First-principles data

| Crystal | Space group | Functional | Result |
|---|---|---|---|
| orthorhombic SnO2 | Pnma | GGA-PBEsol | volume of the unit cell (12 atoms) 140.5 Å³ |
| tetragonal ordered AlAs0.5Sb0.5 | P-4m2 | GGA-PBEsol | unit cell volume (4 atoms) 103.6 Å³; volume per atom 25.90 Å³ |